First-principles data

Q: What does HSE06+D3 give for HoRh2 (Fd-3m, No. 227)?
A: The unit cell volume is 394.3 Å³, the number of formula units Z is 8 and the volume per atom is 16.43 Å³.

Task: estimate the optB88-vdW result for NaMn2InTe4 (I-42m).
Answer: cell volume 551.1 Å³ and number of formula units Z 2

Task: estimate the PET-MAD-S 1.6 (machine-learned potential) result for PbHg2ZnTe4 (R3m, No. 160).
Answer: unit cell volume (hexagonal axes, Z = 3) 689.0 Å³

Task: estimate the r2SCANh result for HfTi2O6 (P312, No. 149).
Answer: volume of the conventional unit cell 96.84 Å³ and number of atoms in the cell 9

Task: estimate the r²SCAN result for CsKIn2Pb2 (P4mm, No. 99).
Answer: unit-cell volume 231.2 Å³, number of atoms in the cell 6 and volume per atom 38.53 Å³

Task: estimate the r²SCAN result for Cu8Au4In (Pmm2, No. 25).
Answer: unit-cell volume 191.6 Å³ and number of atoms in the cell 13

Task: estimate the r²SCAN result for Cd4Mg2S3Se3 (P3m1, No. 156).
Answer: unit-cell volume 315.0 Å³, number of formula units Z 1 and volume per atom 26.25 Å³

Q: What does r2SCAN+D4 give for LuI2 (P-3m1)?
A: The unit cell volume (Z = 1) is 103.8 Å³.

Q: What does r²SCAN give for CuAu-ordered copper aluminum diselenide?
A: The unit cell volume is 86.28 Å³ and the number of formula units Z is 1.

Q: What does r2SCAN+rVV10 give for BaTaO3 (Pm-3m)?
A: The unit cell volume is 67.95 Å³ and the number of formula units Z is 1.

Task: estimate the Stillinger-Weber (force field) result for Zn3Se2Te (Imm2, No. 44).
Answer: cell volume (12 atoms) 296.9 Å³

Task: estimate the HSEsol result for Fe4GaZn (P-1, No. 2).
Answer: cell volume V 73.52 Å³ and number of atoms in the cell 6

Q: What does PET-OMat-S (machine-learned potential) give for CsKLi2Te2 (P4mm, No. 99)?
A: The unit-cell volume is 203.9 Å³ and the number of atoms in the cell is 6.

Q: What does r2SCAN+rVV10 give for KLaSiSe4 (P21, No. 4)?
A: The conventional cell volume is 402.5 Å³ and the number of formula units Z is 2.

Task: estimate the r²SCAN result for Ag2Al (Cmcm, No. 63).
Answer: volume of the unit cell (Z = 4) 197.0 Å³ and volume per atom 16.42 Å³

Q: What does HSE06 give for Ba3GeAlSn2 (Imm2, No. 44)?
A: The unit cell volume (14 atoms) is 489.8 Å³ and the volume per atom is 34.99 Å³.

Task: estimate the vdW-DF3-opt1 result for Hf2N2Se (Immm, No. 71).
Answer: unit cell volume (Z = 2) 173.4 Å³ and volume per atom 17.34 Å³

Q: What does r²SCAN give for Sc3CoZn2 (P4/mmm, No. 123)?
A: The volume of the conventional unit cell (6 atoms) is 105.3 Å³.

Task: estimate the r²SCAN result for LaScV2O8 (I-4m2, No. 119).
Answer: conventional cell volume (24 atoms) 324.0 Å³ and volume per atom 13.50 Å³

Q: What does r²SCAN give for Sr2Ga2Ge (C2/m)?
A: The volume of the unit cell (20 atoms) is 541.6 Å³.

Task: estimate the SevenNet-0 (machine-learned potential) result for HfZrCSi (P4/mmm, No. 123).
Answer: conventional cell volume 66.63 Å³, number of formula units Z 1 and volume per atom 16.66 Å³

Q: What does r²SCAN give for Li2RhGe (Fm-3m, No. 225)?
A: The cell volume V is 199.7 Å³ and the number of atoms in the cell is 16.

Q: What does rev-vdW-DF2 give for TaIr2RuSi2 (I4mm)?
A: The unit cell volume is 332.7 Å³, the number of formula units Z is 4 and the volume per atom is 13.86 Å³.

Task: estimate the PBE result for tungsten mononitride (C2/m, No. 12).
Answer: volume of the conventional unit cell 89.68 Å³, number of formula units Z 4 and volume per atom 11.21 Å³

Task: estimate the r²SCAN result for Sc2CdN (Pmmn, No. 59).
Answer: cell volume 133.4 Å³ and number of formula units Z 2

Task: estimate the SevenNet-l3i5 (machine-learned potential) result for BaMn2Bi2 (I4/mmm, No. 139).
Answer: unit cell volume 294.2 Å³, number of atoms in the cell 10 and volume per atom 29.42 Å³

Q: What does MACE-MPA-0 (machine-learned potential) give for InGa3PAs2Sb (Pmm2, No. 25)?
A: The cell volume is 206.5 Å³, the number of atoms in the cell is 8 and the volume per atom is 25.81 Å³.

Q: What does optB88-vdW give for Ruddlesden-Popper Ba2ZrO4?
A: The cell volume is 243.8 Å³, the number of formula units Z is 2 and the volume per atom is 17.41 Å³.

Task: estimate the PBEsol result for silver bismuth telluride (R3m, No. 160).
Answer: unit cell volume (hexagonal axes, 12 atoms) 430.0 Å³

Task: estimate the r²SCAN result for lead zirconate (R-3c, No. 167).
Answer: cell volume (hexagonal axes, 30 atoms) 424.8 Å³

Task: estimate the r2SCAN+U result for LiCr15O16 (Pmmm, No. 47).
Answer: conventional cell volume 372.5 Å³, number of atoms in the cell 32 and volume per atom 11.64 Å³

Task: estimate the r²SCAN result for Ba6Ag5 (Immm, No. 71).
Answer: unit cell volume 814.0 Å³, number of formula units Z 2 and volume per atom 37.00 Å³